First-principles data

Within DFT-r2SCAN, Fe8Co7Ni (R3m) is found to have a magnetic moment of 36.45 μB/formula unit.
Within r²SCAN+U, beryllium manganese hafnium oxide (BeMnHfO4) (Pnma) is found to have a total spin moment of 0.00 μB per formula unit.
Within r²SCAN+rVV10, ISe4V (C2/c) is found to have a total magnetic moment of 0.13 μB per formula unit.
lithium aluminum sulfide (Li5AlS4) (I-42m) was studied in DFT-PBE, where its total magnetic moment per formula unit equals 0.00 μB.
Within PBE+U, europium cobalt silicide (Eu2Co12Si7) (P-6) (remark: another spin order may be lower) is found to have a total magnetic moment of 11.36 μB per formula unit.
manganese cobalt sulfide (MnCoS) (F-43m) was studied in BLYP (remark: another spin order may be lower), where its magnetic moment equals 4.00 μB per formula unit.
Within r²SCAN+rVV10, CeScBr6 (P-31m) is found to have a magnetic moment of 1.00 μB per formula unit.
tantalum cobalt phosphide (Ta4Co7P6) (Im-3m) was studied in DFT-PBE (remark: another spin order may be lower), where its total spin moment per formula unit equals 3.76 μB.
TiCrO4 (Cmmm) was studied in WC, where its magnetic moment equals 2.00 μB per formula unit.
Within DFT-r2SCAN, chalcopyrite CuSe2Tl is found to have a magnetic moment of 0.00 μB/formula unit.
Within r²SCAN+rVV10, As7Hg7MoP6 (R3) (remark: the magnetic order is undecided) is found to have a net moment per formula unit of 3.00 μB.
sodium aluminum vanadium oxide (NaAlVO4) (Cmc2_1) was studied in r²SCAN+U, where its magnetic moment per formula unit equals 0.00 μB.